1. Cr2NiRu (P4/mmm): r2SCAN reflectance at a wavelength of 450 nm 63 %, reflectance at a wavelength of 550 nm 65 %, reflectance at a wavelength of 633 nm 61 %, reflectance at a wavelength of 650 nm 60 %
2. monoclinic GaMn₂N (No. 12): r2SCAN reflectance at a wavelength of 450 nm 50 %, reflectance at a wavelength of 550 nm 54 %, reflectance at a wavelength of 633 nm 57 %, reflectance at a wavelength of 650 nm 57 %
3. orthorhombic molybdenum boron carbide (No. 63): r2SCAN reflectance at a wavelength of 450 nm 61 %, reflectance at a wavelength of 550 nm 62 %, reflectance at a wavelength of 633 nm 63 %, reflectance at a wavelength of 650 nm 62 %
4. ScCoRu2C (P4/mmm): r2SCAN reflectance at a wavelength of 450 nm 50 %, reflectance at a wavelength of 550 nm 52 %, reflectance at a wavelength of 633 nm 51 %, reflectance at a wavelength of 650 nm 50 %
5. orthorhombic AuSe₂Y₃ (No. 71): r²SCAN+rVV10 reflectance at a wavelength of 450 nm 28 %, reflectance at a wavelength of 550 nm 41 %, reflectance at a wavelength of 633 nm 37 %, reflectance at a wavelength of 650 nm 37 %
6. hexagonal copper(I) antimonide (No. 194): r2SCAN reflectance at a wavelength of 450 nm 57 %, reflectance at a wavelength of 550 nm 68 %, reflectance at a wavelength of 633 nm 73 %, reflectance at a wavelength of 650 nm 73 %
7. rhombohedral strontium cobaltate (No. 166): r²SCAN+U reflectance at a wavelength of 450 nm 42 %, reflectance at a wavelength of 550 nm 52 %, reflectance at a wavelength of 633 nm 51 %, reflectance at a wavelength of 650 nm 51 %
8. orthorhombic PdSc₆Zn₅ (No. 65): r2SCAN reflectance at a wavelength of 450 nm 43 %, reflectance at a wavelength of 550 nm 46 %, reflectance at a wavelength of 633 nm 48 %, reflectance at a wavelength of 650 nm 48 %
9. tetragonal Ga₁₀La₂Pd (No. 139): r2SCAN reflectance at a wavelength of 450 nm 61 %, reflectance at a wavelength of 550 nm 60 %, reflectance at a wavelength of 633 nm 63 %, reflectance at a wavelength of 650 nm 63 %
10. tetragonal Bi₂CuY (No. 129): r²SCAN+rVV10 reflectance at a wavelength of 450 nm 58 %, reflectance at a wavelength of 550 nm 54 %, reflectance at a wavelength of 633 nm 53 %, reflectance at a wavelength of 650 nm 54 %
11. tetragonal AuPd₃Sb₄Sr₂ (No. 115): r2SCAN reflectance at a wavelength of 450 nm 35 %, reflectance at a wavelength of 550 nm 39 %, reflectance at a wavelength of 633 nm 53 %, reflectance at a wavelength of 650 nm 55 %
12. tetragonal MgRh₂Sn (No. 123): r2SCAN reflectance at a wavelength of 450 nm 50 %, reflectance at a wavelength of 550 nm 50 %, reflectance at a wavelength of 633 nm 51 %, reflectance at a wavelength of 650 nm 51 %
13. tetragonal B₂GaRh₂ (No. 139): r2SCAN reflectance at a wavelength of 450 nm 42 %, reflectance at a wavelength of 550 nm 31 %, reflectance at a wavelength of 633 nm 34 %, reflectance at a wavelength of 650 nm 35 %
14. monoclinic As₂Se₃SiY₆ (No. 12): r2SCAN reflectance at a wavelength of 450 nm 29 %, reflectance at a wavelength of 550 nm 27 %, reflectance at a wavelength of 633 nm 28 %, reflectance at a wavelength of 650 nm 28 %
15. monoclinic Ag₂O₄Ru (No. 12): r2SCAN reflectance at a wavelength of 450 nm 27 %, reflectance at a wavelength of 550 nm 40 %, reflectance at a wavelength of 633 nm 39 %, reflectance at a wavelength of 650 nm 39 %
16. tetragonal Mn₂PPt₈ (No. 123): r2SCAN reflectance at a wavelength of 450 nm 62 %, reflectance at a wavelength of 550 nm 58 %, reflectance at a wavelength of 633 nm 61 %, reflectance at a wavelength of 650 nm 62 %
17. tetragonal AlCo₆Ge (No. 123): r2SCAN reflectance at a wavelength of 450 nm 47 %, reflectance at a wavelength of 550 nm 61 %, reflectance at a wavelength of 633 nm 64 %, reflectance at a wavelength of 650 nm 65 %
18. cubic HfIrNiSn (No. 216): r2SCAN reflectance at a wavelength of 450 nm 46 %, reflectance at a wavelength of 550 nm 41 %, reflectance at a wavelength of 633 nm 44 %, reflectance at a wavelength of 650 nm 43 %
19. cubic AgAuYZn (No. 216): r2SCAN reflectance at a wavelength of 450 nm 35 %, reflectance at a wavelength of 550 nm 65 %, reflectance at a wavelength of 633 nm 73 %, reflectance at a wavelength of 650 nm 74 %
20. MnFe (P4/nmm): r2SCAN reflectance at a wavelength of 450 nm 56 %, reflectance at a wavelength of 550 nm 58 %, reflectance at a wavelength of 633 nm 57 %, reflectance at a wavelength of 650 nm 57 %
21. tetragonal AgBaBi₂Pt (No. 129): r²SCAN+rVV10 reflectance at a wavelength of 450 nm 44 %, reflectance at a wavelength of 550 nm 43 %, reflectance at a wavelength of 633 nm 39 %, reflectance at a wavelength of 650 nm 39 %
22. orthorhombic Co₆Ge₆Mg (No. 71): r2SCAN reflectance at a wavelength of 450 nm 43 %, reflectance at a wavelength of 550 nm 44 %, reflectance at a wavelength of 633 nm 45 %, reflectance at a wavelength of 650 nm 47 %
23. orthorhombic La₂Pd₄Zn₅ (No. 69): r2SCAN reflectance at a wavelength of 450 nm 49 %, reflectance at a wavelength of 550 nm 49 %, reflectance at a wavelength of 633 nm 58 %, reflectance at a wavelength of 650 nm 60 %
24. cubic PdRhYZn (No. 216): r2SCAN reflectance at a wavelength of 450 nm 47 %, reflectance at a wavelength of 550 nm 54 %, reflectance at a wavelength of 633 nm 59 %, reflectance at a wavelength of 650 nm 59 %
25. tetragonal Mg₁₂ScY₃ (No. 123): r2SCAN reflectance at a wavelength of 450 nm 47 %, reflectance at a wavelength of 550 nm 52 %, reflectance at a wavelength of 633 nm 57 %, reflectance at a wavelength of 650 nm 59 %
26. cubic GdLiPt₄ (No. 216): r2SCAN reflectance at a wavelength of 450 nm 53 %, reflectance at a wavelength of 550 nm 66 %, reflectance at a wavelength of 633 nm 63 %, reflectance at a wavelength of 650 nm 63 %
27. Sr2CaLaPt (P4/mmm): r2SCAN reflectance at a wavelength of 450 nm 38 %, reflectance at a wavelength of 550 nm 62 %, reflectance at a wavelength of 633 nm 67 %, reflectance at a wavelength of 650 nm 68 %
28. Y6C2S (C2/m): r2SCAN reflectance at a wavelength of 450 nm 29 %, reflectance at a wavelength of 550 nm 34 %, reflectance at a wavelength of 633 nm 37 %, reflectance at a wavelength of 650 nm 39 %
29. orthorhombic Au₂HfPt (No. 59): r2SCAN reflectance at a wavelength of 450 nm 49 %, reflectance at a wavelength of 550 nm 47 %, reflectance at a wavelength of 633 nm 44 %, reflectance at a wavelength of 650 nm 44 %
30. trigonal GeRuV (No. 164): r2SCAN reflectance at a wavelength of 450 nm 54 %, reflectance at a wavelength of 550 nm 52 %, reflectance at a wavelength of 633 nm 54 %, reflectance at a wavelength of 650 nm 55 %
31. tetragonal Bi₄SnY₅ (No. 87): r²SCAN+rVV10 reflectance at a wavelength of 450 nm 38 %, reflectance at a wavelength of 550 nm 34 %, reflectance at a wavelength of 633 nm 35 %, reflectance at a wavelength of 650 nm 35 %
32. monoclinic AsNiTe₄ (No. 10): r²SCAN+rVV10 reflectance at a wavelength of 450 nm 59 %, reflectance at a wavelength of 550 nm 52 %, reflectance at a wavelength of 633 nm 52 %, reflectance at a wavelength of 650 nm 54 %